DFT results

| crystal | symmetry | system | theory | remark | top optical phonon [cm⁻¹] |
|---|---|---|---|---|---|
| gupeiite (triiron silicide) | - | -2.4% uniaxial strain parallel to [110] | DFT-r2SCAN | without LO-TO splitting | 368 |
| Mn(SCN)₂ (manganous thiocyanate) | C2/m | - | r2SCAN+rVV10 | without LO-TO splitting | 2142 |
| AgBaLaS₂Te | Cmcm | - | r2SCAN+rVV10 | without LO-TO splitting | 248 |
| Cd₂O₅Te | C2/c | - | PBE0 | without LO-TO splitting | 787 |
| C₈H₆BrN₃O₂ | P1̄ | at 2 gigapascals | r2SCAN+D3(BJ) | without LO-TO splitting | 3201 |
| K3H2F | Immm | - | SevenNet-l3i5 (machine-learned potential) | without LO-TO splitting | 705 |
| IrMoTiZr | F4̄3m | - | DFT-PBEsol | without LO-TO splitting | 249 |
| Ba2RhO3F | P4/nmm | - | DFT-r2SCAN | without LO-TO splitting | 607 |
| Mo₃S₄ | P1̄ | - | DFT-r2SCAN | without LO-TO splitting | 427 |
| Ba₂EuNbO₆ | C2/c | - | DFT-r2SCAN | without LO-TO splitting | 773 |
| Se₆Sn₂Te | C2/m | - | r2SCAN+rVV10 | without LO-TO splitting | 246 |
| CrO₆Y₂ | I4̄2m | - | DFT-r2SCAN | without LO-TO splitting | 980 |
| ordered Mg₀.₂₅Zn₀.₇₅Te | P4̄3m | - | r2SCAN+D4 | without LO-TO splitting | 272 |
| PtSr₄ | P2/m | in the Ba₄Pt lattice | DFT-r2SCAN | without LO-TO splitting | 114 |
| Ru₂Ta₂W | I4mm | - | DFT-PBEsol | without LO-TO splitting | 181 |
| Sr2AgAu4Sb3 | P-4m2 | on the lattice of Ba2AgAu4Sb3 | DFT-PBEsol | without LO-TO splitting | 171 |
| L12 Pt3In | Pm-3m | +2.4% uniaxial strain along [001] | DFT-HSE06 | without LO-TO splitting | 184 |
| I₄LiNa₂Tl | Cmmm | - | DFT-PBEsol | without LO-TO splitting | 200 |
| Pb5Se4Te | I4/m | - | PET-OMat-S (machine-learned potential) | without LO-TO splitting | 122 |
| AlP (aluminum monophosphide) | P6₃/mmc | - | DFT-PBEsol | without LO-TO splitting | 459 |
| Sb4SSe5 | C2/m | - | PET-OMAD-S (machine-learned potential) | without LO-TO splitting | 206 |
| Bi3SbO7 | P-1 | - | DFT-r2SCAN | without LO-TO splitting | 743 |
| CuMgSi | P4/nmm | - | DFT-r2SCAN | without LO-TO splitting | 331 |
| PaSe₄Y | C2/m | - | r2SCAN+rVV10 | without LO-TO splitting | 219 |